DFT results

Q: What does PET-OMAD-S (machine-learned potential) give for ordered CdSe0.5Te0.5 [Pmmn, orthorhombic]?
A: The unit cell volume is 197.3 Å³ and the number of atoms in the cell is 8.

Task: estimate the GGA-PBE result for rutile (TiO2).
Answer: unit cell volume (Z = 2) 63.93 Å³

Q: What does PET-MAD-S 1.6 (machine-learned potential) give for CdAs2 [I4122, tetragonal]?
A: The unit cell volume (Z = 4) is 306.8 Å³.

Q: What does PET-OMat-S (machine-learned potential) give for AlAgCo [P3m1, trigonal]?
A: The unit cell volume is 88.86 Å³, the number of formula units Z is 2 and the volume per atom is 14.81 Å³.

Q: What does WC give for Y3Au2Ag [P4/mmm]?
A: The unit cell volume (Z = 1) is 135.7 Å³.

Task: estimate the GGA-PBEsol result for HgCs2Br3Cl [Cm, monoclinic] (remark: doubtful: it relaxed to a cell whose proportions differ from the given one's by over 8%).
Answer: unit cell volume 518.9 Å³ and number of atoms in the cell 14

Task: estimate the PBEsol+U result for ordered Cd0.5Zn0.5S0.5Se0.5 [R3m, rhombohedral].
Answer: unit cell volume (hexagonal axes, 12 atoms) 276.8 Å³

Q: What does r²SCAN give for WNbTaHfC4 [Cm, monoclinic]?
A: The unit cell volume (16 atoms) is 179.5 Å³.

Q: What does r²SCAN give for Sc4FeIr3 [I4/mmm]?
A: The unit cell volume is 265.4 Å³ and the number of formula units Z is 2.

Task: estimate the GGA-PBEsol result for WTaHf6C8 [I4/mmm, tetragonal].
Answer: unit cell volume (Z = 2) 375.7 Å³

Q: What does PBEsol+D4+SOC give for B4PAsSb2 [Pmm2, orthorhombic]?
A: The unit cell volume (Z = 1) is 118.2 Å³.

Task: estimate the r²SCAN result for cubic Laves phase Ni2Pr.
Answer: unit cell volume 389.3 Å³ and number of formula units Z 8

Task: estimate the r²SCAN+U result for Cs3Co2TaO8 [P-3m1].
Answer: unit cell volume (14 atoms) 248.8 Å³ and volume per atom 17.77 Å³

Q: What does GGA-PBEsol give for MgS [P63mc, hexagonal]?
A: The unit cell volume is 180.1 Å³ and the number of formula units Z is 4.

Q: What does r²SCAN give for CsGeBr2F [Cm, monoclinic]?
A: The unit cell volume is 331.5 Å³ and the number of formula units Z is 2.

Q: What does EAM (force field) give for Cu3Ta [P4/mmm, tetragonal] (remark: doubtful: it relaxed to a cell whose proportions differ from the given one's by over 8%)?
A: The unit cell volume is 52.40 Å³, the number of formula units Z is 1 and the volume per atom is 13.10 Å³.

Q: What does r²SCAN+D3(BJ) give for C4H4GaI3N2 [P-1, triclinic]?
A: The unit cell volume (Z = 2) is 545.7 Å³.

Q: What does r²SCAN+U+rVV10 give for MnKCl4 [P21/c, monoclinic]?
A: The unit cell volume (12 atoms) is 316.9 Å³ and the volume per atom is 26.41 Å³.

Q: What does GGA-PBE give for Pt2NCl [P42, tetragonal]?
A: The unit cell volume is 336.0 Å³, the number of formula units Z is 4 and the volume per atom is 21.00 Å³.

Q: What does r²SCAN give for In4P3Sb [R3m, rhombohedral]?
A: The unit cell volume (hexagonal axes) is 671.2 Å³ and the number of formula units Z is 3.

Task: estimate the r²SCAN result for CuLaSbO [P4/nmm, tetragonal].
Answer: unit cell volume 164.4 Å³ and number of atoms in the cell 8

Q: What does r²SCAN+rVV10 give for Ba5Ge2N6 [C2/c, monoclinic]?
A: The unit cell volume is 1036 Å³ and the number of formula units Z is 4.

Task: estimate the r²SCAN result for CuCsSe [Cmcm, orthorhombic].
Answer: unit cell volume (Z = 4) 442.1 Å³ and volume per atom 36.84 Å³

Task: estimate the r²SCAN result for Co9Si [Imma, orthorhombic].
Answer: unit cell volume 438.4 Å³ and number of formula units Z 4